First-principles data

crystal & symmetry & method & remark & result \\
\hline
C54 TiSi₂ & Fddd & DFT (PBE) & - & volume of the conventional unit cell 340.2 Å³; number of atoms in the cell 24 \\
TiNaSe₄ & P2₁/c & r2SCAN meta-GGA & - & volume of the conventional unit cell (Z = 8) 1193 Å³; volume per atom 24.86 Å³ \\
molybdomenite (PbSeO₃) & - & r2SCAN+rVV10 & - & cell volume V 155.4 Å³; number of formula units Z 2; volume per atom 15.54 Å³ \\
CrZrN₂ & P4/mmm & MS2 & - & unit cell volume 42.68 Å³; number of atoms in the cell 4 \\
L10 AlTi & - & SCAN & - & unit cell volume (2 atoms) 32.06 Å³ \\
Ga₅CoGd & P4/mmm & r2SCAN meta-GGA & - & volume of the conventional unit cell 119.7 Å³; number of formula units Z 1 \\
NbTaTi₂ & Immm & r2SCAN+rVV10 & - & unit cell volume 140.4 Å³; number of formula units Z 2 \\
rhombohedral perovskite AlBiO₃ & - & HSE06+D3 & - & conventional cell volume (hexagonal axes) 320.7 Å³; number of atoms in the cell 30 \\
AlCuCoTi & F4̄3m & EAM (force field) & - & volume of the conventional unit cell 225.5 Å³; number of atoms in the cell 16; volume per atom 14.09 Å³ \\
ZnAg₂GeTeS₃ & Cm & r2SCAN+rVV10 & - & unit cell volume 367.5 Å³; number of formula units Z 2 \\
AlCo₃O₆ & C2/m & r2SCAN+U & - & unit cell volume (Z = 8) 776.8 Å³ \\
CoTa & R3̄m & HSE06 hybrid DFT & doubtful & unit cell volume (hexagonal axes) 93.70 Å³; number of atoms in the cell 6; volume per atom 15.62 Å³ \\
diamond-cubic Ge & - & r2SCAN meta-GGA & - & volume of the unit cell (8 atoms) 182.7 Å³ \\
CdEuGeSe₄ & Ama2 & optB88-vdW & - & conventional cell volume (Z = 4) 765.8 Å³ \\
C13H11AgClN3 & P-1 & r2SCAN+rVV10 & - & cell volume V (Z = 2) 595.7 Å³; volume per atom 10.27 Å³ \\
Hg₃PtSe₃Te & P4/mmm & DFT (PBEsol) & - & conventional cell volume 178.8 Å³; number of atoms in the cell 8 \\
MgSrBaP₂ & Cm & PET-MAD-S 1.6+D3(BJ) (machine-learned potential) & - & cell volume V 566.6 Å³; number of atoms in the cell 20; volume per atom 28.33 Å³ \\
PbMgSSe & C2/m & DFT (PBEsol) & - & unit cell volume 365.7 Å³; number of atoms in the cell 16 \\
Pt₆Hf₄CdMg₃ & Pm & r2SCAN meta-GGA & - & cell volume 261.6 Å³; number of formula units Z 1 \\
Ru₅Mg₂SiP₂ & P4/mbm & r2SCAN meta-GGA & - & conventional cell volume 278.6 Å³; number of atoms in the cell 20 \\
Co₂KSbAs & I4mm & PET-OMat-S (machine-learned potential) & - & volume of the unit cell 216.0 Å³; number of atoms in the cell 10 \\
Nb₂W₅TaC₆ & Pm & PET-OMat-S (machine-learned potential) & - & unit cell volume 165.3 Å³; number of atoms in the cell 14 \\
As₄Se₅I₂ & R3̄m & r2SCAN+rVV10 & - & unit cell volume (hexagonal axes) 860.3 Å³; number of atoms in the cell 33 \\
Al₂CoO₄ spinel & - & PBE+U & - & conventional cell volume 547.1 Å³; number of atoms in the cell 56 \\